Computed values

* Fe6 Ga6 Yb1 (space group Immm, No. 71): r²SCAN energy above the hull (EAH) 3 meV per atom, cohesive energy 3.86 eV/atom, DOS(EF) 0.50 per eV per atom, Sommerfeld parameter γ from the bare DOS at EF 15.5 mJ/(mol K²), D_calc 8.41 g/cm^3, formation enthalpy with spin-orbit coupling -0.250 eV/atom
* SiB1.406N0.719 glass (density 2.459 g/cm³): r2SCAN+rVV10 (remark: a learned potential made the glass; the alloy has partly unmixed) phonon entropy Sph (T = 300 K) 1.37 k_B per atom, vibrational zero-point energy 108 meV per atom
* Cu1 Pd1 Ru2 Sc4 (space group R-3m, No. 166): r²SCAN energy above the hull (EAH) 27 meV per atom, cohesive energy 5.23 eV/atom, DOS(EF) 0.44 per eV per atom, Sommerfeld parameter γ from the bare DOS at EF 8.40 mJ/(mol K²), D_calc 6.86 g/cm^3
* Ir4 Ru3 (space group I4/mmm, No. 139): PBEsol+DMFT γel 17.073 mJ/(mol K²)
* ordered Cd0.5Zn0.5Se (space group Pmn21, No. 31): r2SCAN+rVV10 phonon entropy at 50 K 13.4 J/(mol K), phonon entropy at 100 K 32.4 J/(mol K), phonon entropy at 200 K 60.8 J/(mol K), phonon entropy at 298 K 79.4 J/(mol K), phonon entropy at 600 K 113.4 J/(mol K), phonon entropy at 1000 K 138.8 J/(mol K)
* S7 Se1 Sn3 V1 (space group P3m1, No. 156), ε_biax = -2% in the (0001) plane: PBEsol+DMFT γel 55.03 mJ/(mol K²)
* Rh1 V15 (space group Pm-3m, No. 221): r²SCAN energy above the hull (EAH) 0.0 meV per atom, cohesive energy 4.83 eV/atom, DOS(EF) 1.35 per eV per atom, Sommerfeld parameter γ from the bare DOS at EF 50.9 mJ/(mol K²), D_calc 6.78 g/cm^3
* amorphous Hf56Ta27Al17 oxide: r2SCAN+rVV10 (remark: a learned potential made the glass) phonon entropy Sph (T = 300 K) 2.30 k_B per atom, vibrational zero-point energy 72.6 meV per atom
* Ge2 La1 Y1 Zn2 (space group P63/mmc, No. 194): r²SCAN energy above the hull (EAH) 0.0 meV per atom, cohesive energy 3.93 eV/atom, DOS(EF) 0.17 per eV per atom, Sommerfeld parameter γ from the bare DOS at EF 2.46 mJ/(mol K²), D_calc 6.46 g/cm^3
* As3 Sb2 Se9 (space group P21/c, No. 14): r2SCAN+rVV10, harmonic upper edge divided by lower edge of the lowest-frequency gap in the r2SCAN phonon spectrum (set to 1 without a gap) 1.18, r2SCAN zero-point vibrational energy 25.2 meV per atom, vibrational contribution to the entropy at 298 K using the r²SCAN functional 588 J/(mol K)
* LaNi2Al3 (space group Cmcm), element: Ni: r2SCAN, harmonic, at constant volume harmonic phonon specific heat Cph at 298 K using the r2SCAN functional 133.8 J/(mol K)
* Ag1 Co1 Zr4 (space group P4/mcc, No. 124): r²SCAN energy above the hull (EAH) 65 meV per atom, cohesive energy 5.15 eV/atom, DOS(EF) 1.00 per eV per atom, Sommerfeld parameter γ from the bare DOS at EF 14.16 mJ/(mol K²), D_calc 7.40 g/cm^3